compound & space group & theory & result \\
\hline
Ca4H3F5 & P-43m & MS2 & cell volume (12 atoms) 161.6 Å³; volume per atom 13.46 Å³ \\
rhombohedral MgCdSTe & #160 & DFT (LDA) & cell volume (hexagonal axes) 334.3 Å³; number of formula units Z 3 \\
tetragonal Zr3Sc3Ru2Pd4 & #139 & HISS & cell volume 426.3 Å³; number of atoms in the cell 24 \\
CsYHgBr6 & P312 & r²SCAN+D3(BJ) & cell volume (9 atoms) 362.2 Å³ \\